First-principles data

According to DFT-r2SCAN, Ba<sub>2</sub>Eu<sub>3</sub>Si<sub>7</sub> in P-62m has an energy above the convex hull of 0.0 meV/atom, a crystal binding energy relative to isolated atoms of 4.19 eV atom⁻¹, a N(E<sub>F</sub>) of 0.43 per eV per atom, a bare Sommerfeld coefficient of 12.2 mJ/(mol K²) and a density of 5.06 g/cm^3. At the DFT-r2SCAN level, Sc<sub>11</sub>Ag<sub>4</sub>Al<sub>9</sub> in Cmmm shows an energy above the convex hull of 32 meV/atom, a crystal binding energy relative to isolated atoms of 4.07 eV atom⁻¹, a N(E<sub>F</sub>) of 0.55 per eV per atom, a bare Sommerfeld coefficient of 31.4 mJ/(mol K²) and a density of 4.16 g/cm^3. At the DFT-r2SCAN level, TiMnRuIr in F-43m shows an energy above the convex hull of 23 meV/atom, a crystal binding energy relative to isolated atoms of 5.96 eV atom⁻¹, a N(E<sub>F</sub>) of 0.84 per eV per atom, a bare Sommerfeld coefficient of 7.96 mJ/(mol K²), a density of 11.55 g/cm^3 and a formation energy per atom including spin-orbit coupling of -0.628 eV atom⁻¹. According to DFT-r2SCAN, La3Pt3Ga in C2/m has an energy above the convex hull of 50 meV/atom, a crystal binding energy relative to isolated atoms of 5.68 eV atom⁻¹, a N(E<sub>F</sub>) of 0.68 per eV per atom, a bare Sommerfeld coefficient of 11.20 mJ/(mol K²), a density of 10.55 g/cm^3 and a formation energy per atom including spin-orbit coupling of -1.133 eV atom⁻¹. According to DFT-r2SCAN, Ga6Al in P4/mmm has an energy above the convex hull of 118 meV/atom, a crystal binding energy relative to isolated atoms of 2.83 eV atom⁻¹, a N(E<sub>F</sub>) of 0.36 per eV per atom, a bare Sommerfeld coefficient of 5.95 mJ/(mol K²) and a density of 5.84 g/cm^3. According to DFT-r2SCAN, Ca<sub>2</sub>RuIr<sub>3</sub>Ge<sub>4</sub> in P-4m2 has an energy above the convex hull of 52 meV/atom, a crystal binding energy relative to isolated atoms of 5.39 eV atom⁻¹, a N(E<sub>F</sub>) of 0.42 per eV per atom, a bare Sommerfeld coefficient of 9.9 mJ/(mol K²), a density of 9.67 g/cm^3 and a formation energy per atom including spin-orbit coupling of -0.639 eV atom⁻¹. Experiment gives FeBe12 (I4/mmm) a density of 2.446 g/cm³ (X-ray density). According to DFT-r2SCAN, FeBe<sub>12</sub> in I4/mmm has an energy above the convex hull of 45 meV/atom, a crystal binding energy relative to isolated atoms of 3.87 eV atom⁻¹, a N(E<sub>F</sub>) of 0.20 per eV per atom, a bare Sommerfeld coefficient of 6.1 mJ/(mol K²) and a density of 2.58 g/cm^3. At the r2SCAN+rVV10 level, Ca<sub>3</sub>AgBi<sub>3</sub> in C2/m shows an energy above the convex hull of 71 meV/atom, a crystal binding energy relative to isolated atoms of 3.24 eV atom⁻¹, a N(E<sub>F</sub>) of 0.09 per eV per atom, a bare Sommerfeld coefficient of 1.47 mJ/(mol K²), a density of 6.85 g/cm^3 and a formation energy per atom including spin-orbit coupling of -0.725 eV atom⁻¹. At the DFT-r2SCAN level, Ba<sub>2</sub>Zn<sub>3</sub>Ga<sub>4</sub>Ge in P-4m2 shows an energy above the convex hull of 63 meV/atom, a crystal binding energy relative to isolated atoms of 2.77 eV atom⁻¹, a N(E<sub>F</sub>) of 0.34 per eV per atom, a bare Sommerfeld coefficient of 8.0 mJ/(mol K²) and a density of 6.21 g/cm^3. According to DFT-r2SCAN, La<sub>4</sub>AuIn<sub>12</sub> in Im-3m has an energy above the convex hull of 11 meV/atom, a crystal binding energy relative to isolated atoms of 3.41 eV atom⁻¹, a N(E<sub>F</sub>) of 0.43 per eV per atom, a bare Sommerfeld coefficient of 17.5 mJ/(mol K²), a density of 7.90 g/cm^3 and a formation energy per atom including spin-orbit coupling of -0.599 eV atom⁻¹. At the DFT-r2SCAN level, Rb<sub>3</sub>CePa<sub>2</sub>O<sub>9</sub> in P-3m1 shows an energy above the convex hull of 58 meV/atom, a crystal binding energy relative to isolated atoms of 6.05 eV atom⁻¹, a N(E<sub>F</sub>) of 0.55 per eV per atom, a bare Sommerfeld coefficient of 19.4 mJ/(mol K²), a density of 6.57 g/cm^3 and a formation energy per atom including spin-orbit coupling of -3.117 eV atom⁻¹. At the DFT-r2SCAN level, Y<sub>14</sub>ScMg in Amm2 shows an energy above the convex hull of 66 meV/atom, a crystal binding energy relative to isolated atoms of 3.91 eV atom⁻¹, a N(E<sub>F</sub>) of 0.84 per eV per atom, a bare Sommerfeld coefficient of 31.7 mJ/(mol K²) and a density of 4.21 g/cm^3.